Crystal; Space group; System; observed; Theory; Remark; Result
Ba2ScO3F; #107; point defect V_Ba, Wyckoff site 2a, (x, y, z) = (0, 0, 0), atomic chemical potentials minimizing the defect formation energy; -; r2SCAN with HSE06 band edges; -; formation energy with Fermi level in mid gap 0.32 eV
zinc sulfide; #156; -; ZnS (phase not stated): cohesive energy 615.51 kJ/mol, or 3.1897 eV per atom (standard enthalpy of atomisation at 298 K), density 4.079 g/cm³ (300 K); DFT-r2SCAN; -; "energy above hull 0.0 meV/atom; cohesive energy 3.19 eV/atom; density 4.13 g/cm³"
cubic RhSi (100)/hexagonal CdSe (11-20) contact; -; -; -; r2SCAN+rVV10 with HSE06 band edges; this method failed a lab check: a barrier's change between two metals on one substrate; "electron barrier 0.21 eV; hole barrier 1.25 eV"
BP; R3m; -; -; DD-r2SCANH; -; excess of the least direct gap over the band gap by DD-r2SCANH 1.76 eV
wurtzite boron nitride; -; -; BN (phase not stated): band gap 6.0 eV (indirect); DFT-HSE06; -; calculated band gap 6.52 eV
BiF4; I41/amd; -; -; DFT-HSE06; -; calculated band gap 0.00 eV
SmSbTe; P4/nmm; -; -; r2SCAN+rVV10; -; "reflectance (450 nm) 41 %; reflectance (550 nm) 29 %; reflectance (633 nm) 36 %; reflectance (650 nm) 38 %"
Bi4Ta2O11; #2; -; -; DFT-r2SCAN; -; "electron mass (along b) 1.6 m_e; electron mass (normal to the ab plane) 2.1 m_e; electron mass (along a) 21 m_e"
CsRbMgCrH6; #156; -; -; DFT-r2SCAN; -; "hole mass (harmonic mean over directions) 3.336 m_e; shear modulus (Hill average) 12.08 GPa; Young's modulus (Hill average) 30.26 GPa; energy of mixing from Cs2MgCrH6 and Rb2MgCrH6 in the P-3m1 structure 2.834 meV/atom; Poisson's ratio (Hill average) 0.253; longitudinal speed of sound in a polycrystal 3.509 km/s"
Cd2ZnS3; Imm2; -; -; DFT-r2SCAN; signs depend on the cell's orientation; "Pockels coefficient (r42) 2.86 pm/V; Pockels coefficient (r51) -2.82 pm/V; Pockels coefficient (r23) 2.80 pm/V; Pockels coefficient (r13) -2.57 pm/V; Pockels coefficient (r33) 0.13 pm/V"
Rh2ZnGe; #225; neutral point defect Ge_Zn, 32 atoms per supercell; -; DFT-r2SCAN; -; density of states within about 0.4 eV of the Fermi level 0.544 states/eV per atom
Ge(SeO3)2; #205; point defect N_O; -; r2SCAN with HSE06 band edges; -; "zero phonon line (hole capture at charge -1) 2.58 eV; relaxation energy (hole capture at charge -1) 0.98 eV; mean phonon energy (hole capture at charge -1) 63 meV; lower bound on the Huang Rhys factor (hole capture at charge -1) 15.5; classical barrier to nonradiative capture (hole capture at charge -1) 0.66 eV; emission peak if radiative (hole capture at charge -1) 1.60 eV"
Nb6Co16Si7 G phase; -; -; -; DFT-r2SCAN; -; "mean on site force constant (Nb) 156 N/m; mean on site force constant (Co) 218 N/m; mean on site force constant (Si) 221 N/m"
amorphous Ge30S35Se35; -; -; -; r2SCAN with HSE06's shift; "a learned potential made the glass; this method failed a lab check: Tauc gap, between like materials"; calculated Tauc gap 1.898 eV
(11-20)-oriented Sr2PdCuAs2 surface; #187; film thickness 8.4 Å; -; r2SCAN+rVV10; -; work function 3.76 eV
MgRu2O8; #1; -; -; DFT-HSE06; -; calculated least direct gap 0.63 eV
Y3Cu2; #127; -; -; DFT-r2SCAN; -; "electrons per atom (filled shells, Y 4d) 2.1; band centre from the Fermi level (filled shells, Y 4d) -1.40 eV; electrons per atom (filled shells, Cu 3d) 9.7; band centre from the Fermi level (filled shells, Cu 3d) -3.18 eV"
Mn2FeSn3; #65; -; -; DFT-r2SCAN; -; volume 19.3 Å³/atom
C15H19NO; #2; -; -; r2SCAN+rVV10; -; "electron mass (at 3° from a) 2.9 m_e; electron mass (along c) 10 m_e"
TiMnGa4; #123; -; -; DFT-r2SCAN; -; "elastic constant (C11) 204 GPa; elastic constant (C12) -9.9 GPa; elastic constant (C13) 58.7 GPa; elastic constant (C33) 202 GPa; elastic constant (C44) 80.9 GPa; elastic constant (C66) 17.8 GPa"
Sr4AgSn8; Pmm2; -; -; DFT-r2SCAN; -; "nearest neighbours (Ag–Sn) 2.73 Å; nearest neighbours (Sn–Sn) 2.81 Å; nearest neighbours (Sr–Ag) 3.39 Å; nearest neighbours (Sr–Sn) 3.43 Å"
PbScInCl6; #149; -; -; r2SCAN+rVV10; -; "electron density of states mass 12 m_e; effective density of conduction states at 300 K 1.1e+21 per cm³; distance to the next conduction band 0.00 eV; hole mass 2.0 m_e; hole density of states mass 2.3 m_e; effective density of valence states at 300 K 8.7e+19 per cm³"
VPt3; Pm-3m; -; -; DFT-r2SCAN; -; "permittivity at 633 nm (ε1) 6.6; permittivity at 633 nm (ε2) 35"
Mn2Ge; #194; ferromagnetic; -; BEEF-vdW; -; magnetic moment 1.64 μB/atom